First-principles data

Task: estimate the r²SCAN+U result for CoN₆O₁₂Tl₃ (Fm3̄).
Answer: isochoric heat capacity (50 K) 145 J/(mol K), isochoric heat capacity (100 K) 231 J/(mol K), isochoric heat capacity (200 K) 321 J/(mol K), isochoric heat capacity (298 K) 372 J/(mol K), isochoric heat capacity (600 K) 464 J/(mol K) and isochoric heat capacity (1000 K) 510 J/(mol K)

Task: estimate the PBEsol+DMFT result for intermetallic Co₅IrNi₃ (P31m).
Answer: electronic heat capacity coefficient γ 119.25 mJ/(mol K²)

Task: estimate the r²SCAN, harmonic result for magnesium gallium nitride (Mg₃GaN) (Pm3̄m).
Answer: ratio of the lowest phonon gap's upper edge to its lower (1 if there is no gap) by r2SCAN 1, zero-point energy by r2SCAN 48.0 meV per atom and vibrational entropy at 298 K by r2SCAN 124.0 J/(mol K)

Task: estimate the PBEsol+DMFT result for intermetallic Y₃RuAu₂ (P4/mmm).
Answer: electronic heat capacity coefficient γ 9.090 mJ/(mol K²)

Task: estimate the PBEsol+DMFT result for intermetallic VAu₄ (Fmmm).
Answer: electronic heat capacity coefficient γ 18.885 mJ/(mol K²)

Task: estimate the PBEsol+DMFT result for Ba4Rh2AuZn (P-6m2).
Answer: electronic heat capacity coefficient γ 15.072 mJ/(mol K²)

Q: What does r2SCAN give for indium aluminum nitride (InAl₂N₃) (Cmc2₁)?
A: The vibrational entropy (50 K) is 3.6 J/(mol K), the vibrational entropy (100 K) is 16.8 J/(mol K), the vibrational entropy (200 K) is 49.8 J/(mol K), the vibrational entropy (298 K) is 83.4 J/(mol K), the vibrational entropy (600 K) is 166.2 J/(mol K) and the vibrational entropy (1000 K) is 237.0 J/(mol K).

Task: estimate the PBEsol+DMFT at 600 K with a fixed double counting result for intermetallic Ti₅Mn₄ (P3̄m1) (double counting: fixed, bands: pbesol, kelvin: 600).
Answer: magnetic ions' share of the states at the poorer edge of the gap by DMFT, taken as 0 if there is no gap or a wide band sets it 0.00 % and electronic heat capacity coefficient by DMFT 58.5 mJ/(mol K²)

Q: What does r²SCAN+U give for CoIrAsO6 (P-31c)?
A: The energy above hull is 61 meV/atom, the states at Fermi level is 0.13 per eV per atom, the unenhanced Sommerfeld coefficient is 2.88 mJ/(mol K²), the density is 7.49 g/cm³ and the formation energy with spin-orbit coupling is -1.196 eV/atom.

Q: What does r2SCAN give for intermetallic Ca₂Zn₃ (Immm)?
A: The energy above hull is 4 meV/atom, the cohesive energy is 2.00 eV/atom, the states at Fermi level is 0.55 per eV per atom, the unenhanced Sommerfeld coefficient is 6.45 mJ/(mol K²) and the density is 4.10 g/cm³.

Q: What does r²SCAN+rVV10 give for cesium sodium chromium arsenide (Cs₂NaCrAs₂) (Ibam)?
A: The energy above hull is 0.0 meV/atom, the cohesive energy is 2.63 eV/atom, the states at Fermi level is 0.27 per eV per atom, the unenhanced Sommerfeld coefficient is 3.78 mJ/(mol K²) and the density is 4.46 g/cm³.

Q: What does r²SCAN+rVV10 give for barium magnesium phosphide (Ba₂MgP₂) (Cmc2₁)?
A: The isochoric heat capacity (50 K) is 40.5 J/(mol K), the isochoric heat capacity (100 K) is 80.0 J/(mol K), the isochoric heat capacity (200 K) is 109.5 J/(mol K), the isochoric heat capacity (298 K) is 117.5 J/(mol K), the isochoric heat capacity (600 K) is 123.0 J/(mol K) and the isochoric heat capacity (1000 K) is 124.0 J/(mol K).